Simulation summary

orthorhombic FrZnCmTe₃ (Cmcm)
functional: r2SCAN+rVV10
formation energy relative to the convex hull: 0.0 meV atom⁻¹
ρ_calc: 6.82 g/cc
total magnetic moment: 0.00 μB per formula unit
ΔE_f with SOC: -1.214 eV per atom

monoclinic MnS₂C₂N₂ (C2/m)
functional: r2SCAN+rVV10
formation energy relative to the convex hull: 268 meV atom⁻¹
cohesive energy per atom: 5.03 eV per atom
ρ_calc: 2.33 g/cc

tetragonal FeSrCl₄ (I4₁22)
functional: r2SCAN+U+rVV10
formation energy relative to the convex hull: 78 meV atom⁻¹
ρ_calc: 2.72 g/cc

monoclinic Sr₂GeO₄ (P2₁/m)
functional: DFT-r2SCAN
formation energy relative to the convex hull: 71 meV atom⁻¹
cohesive energy per atom: 5.37 eV per atom
ρ_calc: 4.70 g/cc